Simulation summary

HfSe [P-6m2]
functional: r²SCAN
reflectivity (450 nm): 43 %
reflectivity (550 nm): 46 %
reflectivity (633 nm): 49 %
reflectivity (650 nm): 50 %

CaCu<sub>3</sub>Al<sub>2</sub> [P6/mmm]
functional: r²SCAN
reflectivity (450 nm): 53 %
reflectivity (550 nm): 53 %
reflectivity (633 nm): 58 %
reflectivity (650 nm): 61 %

ordered CaMg<sub>0.5</sub>Zn<sub>1.5</sub> [R-3m]
functional: r²SCAN
reflectivity (450 nm): 72 %
reflectivity (550 nm): 77 %
reflectivity (633 nm): 81 %
reflectivity (650 nm): 80 %

LiYbAs [Pnma]
functional: r²SCAN
reflectivity (450 nm): 34 %
reflectivity (550 nm): 27 %
reflectivity (633 nm): 26 %
reflectivity (650 nm): 26 %

LaScZrIr<sub>2</sub> [I-4m2]
functional: r²SCAN
reflectivity (450 nm): 47 %
reflectivity (550 nm): 49 %
reflectivity (633 nm): 48 %
reflectivity (650 nm): 49 %

Ti<sub>4</sub>NiRh [P4/mmm]
functional: r²SCAN
reflectivity (450 nm): 52 %
reflectivity (550 nm): 62 %
reflectivity (633 nm): 59 %
reflectivity (650 nm): 59 %

Y<sub>3</sub>Mg<sub>4</sub>Cu<sub>2</sub> [C2/m]
functional: r²SCAN
reflectivity (450 nm): 55 %
reflectivity (550 nm): 60 %
reflectivity (633 nm): 63 %
reflectivity (650 nm): 63 %

BaCaN [P3m1]
functional: r2SCAN+rVV10
reflectivity (450 nm): 26 %
reflectivity (550 nm): 24 %
reflectivity (633 nm): 20 %
reflectivity (650 nm): 18 %

Cu<sub>2</sub>Ag<sub>3</sub>Au<sub>8</sub> [P2/m]
functional: r²SCAN
reflectivity (450 nm): 51 %
reflectivity (550 nm): 66 %
reflectivity (633 nm): 81 %
reflectivity (650 nm): 83 %

CsRbAlF<sub>6</sub> [P3m1]
functional: r²SCAN
reflectivity (450 nm): 4 %
reflectivity (550 nm): 4 %
reflectivity (633 nm): 2 %
reflectivity (650 nm): 2 %

La<sub>3</sub>ScAu<sub>2</sub> [Ibam]
functional: r²SCAN
reflectivity (450 nm): 55 %
reflectivity (550 nm): 60 %
reflectivity (633 nm): 60 %
reflectivity (650 nm): 60 %

Ru<sub>2</sub>RhGa<sub>3</sub> [P4/mmm]
functional: r²SCAN
reflectivity (450 nm): 42 %
reflectivity (550 nm): 40 %
reflectivity (633 nm): 38 %
reflectivity (650 nm): 38 %

Hf<sub>2</sub>ZrCo [P4/mmm]
functional: r²SCAN
reflectivity (450 nm): 50 %
reflectivity (550 nm): 54 %
reflectivity (633 nm): 56 %
reflectivity (650 nm): 56 %

Ce<sub>3</sub>YN<sub>4</sub> [Cmmm]
functional: r²SCAN
reflectivity (450 nm): 24 %
reflectivity (550 nm): 37 %
reflectivity (633 nm): 26 %
reflectivity (650 nm): 25 %

B2 SnTe
functional: r2SCAN+rVV10
reflectivity (450 nm): 70 %
reflectivity (550 nm): 57 %
reflectivity (633 nm): 45 %
reflectivity (650 nm): 43 %

Sc<sub>5</sub>RuIn<sub>4</sub> [P4/mmm]
functional: r²SCAN
reflectivity (450 nm): 50 %
reflectivity (550 nm): 51 %
reflectivity (633 nm): 50 %
reflectivity (650 nm): 50 %